We ran r²SCAN+U on CoFe2F8 [I-42m] and found that its magnetic moment per formula unit is 0.00 μB.